Calculated properties

We ran r2SCAN+rVV10 on K2CrSb2S6 (C2/m) and found that its density of states at the Fermi level with spin-orbit coupling is 0.35 per eV per atom.
When YPtSi2 (Cmcm) is calculated with r2SCAN, the density of states at the Fermi level with spin-orbit coupling is 0.30 per eV per atom and the atomization energy per atom with SOC is 5.68 eV per atom.
When La2Pt6SnSi (Pmmn) is calculated with r2SCAN, the density of states at the Fermi level with spin-orbit coupling is 0.55 per eV per atom.
When Ni5IrZn2 (P-1) is calculated with r2SCAN, the density of states at the Fermi level with spin-orbit coupling is 0.76 per eV per atom and the atomization energy per atom with SOC is 4.11 eV per atom.
We ran r2SCAN+rVV10 on Ba6RhAu (C2/m) and found that its density of states at the Fermi level with spin-orbit coupling is 0.71 per eV per atom.
When Zr3AuAl3Si2 (P-62m) is calculated with r2SCAN, the density of states at the Fermi level with spin-orbit coupling is 0.56 per eV per atom.
When TiIrPtAl (I-4m2) is calculated with r2SCAN, the density of states at the Fermi level with spin-orbit coupling is 0.13 per eV per atom and the atomization energy per atom with SOC is 5.99 eV per atom.
We ran r2SCAN on Y2Ni4CuSb3 (P-4m2) and found that its density of states at the Fermi level with spin-orbit coupling is 0.52 per eV per atom.